Formula	Space group	Method	Luminous transmittance of a 10 nm thick film [%]	Width of the photon-energy range with hyperbolic dispersion [eV]	Mean interband ε″ (800–2500 nm)
PtSrF5	C2/c, No. 15	DFT-r2SCAN	98	2.76	0.02
TlK2SeS	P21/m, No. 11	r2SCAN+rVV10	87	1.72	0.02
Y3La4S8	C2/m, No. 12	r2SCAN+rVV10	84	0.00	6.1
Sr2MgAu	Amm2	DFT-r2SCAN	52	0.00	38
La6TeBr8	R-3, No. 148	r2SCAN+rVV10	55	0.94	8.3